DFT results

Within r2SCAN+rVV10, Cu3InAlBi3 in P-1, No. 2 is found to have a conventional cell volume of 1818 Å³, a number of atoms in the cell of 80 and a volume per atom of 22.72 Å³. Cd$_{5}$S$_{3}$Se$_{2}$ in R3m, No. 160 was studied in LDA, where its volume of the conventional unit cell (hexagonal axes) equals 768.6 Å³, its number of formula units Z equals 3 and its volume per atom equals 25.62 Å³. ordered WAl$_{0.5}$In$_{0.5}$O$_{4}$ in Cm, No. 8 was studied in GGA-PBEsol, where its cell volume equals 261.1 Å³ and its number of atoms in the cell equals 24. Mo$_{2}$TaW$_{2}$ in R-3m, No. 166 was studied in GGA-PBEsol, where its unit-cell volume (hexagonal axes) equals 238.2 Å³ and its number of atoms in the cell equals 15. columbite-type stannic oxide was studied in GGA-PBE, where its unit cell volume equals 148.5 Å³ and its number of formula units Z equals 4. Within r²SCAN, ClCsF$_{6}$ in R-3, No. 148 is found to have a conventional cell volume (hexagonal axes, 24 atoms) of 404.9 Å³. Within r²SCAN, Mg3CdZr4Zn4 in I4mm is found to have a unit-cell volume (24 atoms) of 465.1 Å³ and a volume per atom of 19.38 Å³. ScPO4 in Cmcm was studied in r2SCAN+U, where its volume of the unit cell (24 atoms) equals 282.7 Å³. Cs$_{3}$InO$_{6}$Tl$_{2}$ in C2/m, No. 12 was studied in MACE-MPA-0 (machine-learned potential), where its unit cell volume equals 445.3 Å³ and its number of formula units Z equals 2. CuAlSnTe4 in I-4 was studied in LAK, where its unit cell volume equals 471.8 Å³ and its number of atoms in the cell equals 14. AsNaSn in P6$_{3}$mc, No. 186 was studied in r2SCAN+rVV10, where its cell volume V (Z = 2) equals 161.0 Å³. BaGa$_{2}$Se$_{6}$Si in P1, No. 1 was studied in r2SCAN+rVV10, where its cell volume equals 261.9 Å³, its number of formula units Z equals 1 and its volume per atom equals 26.19 Å³.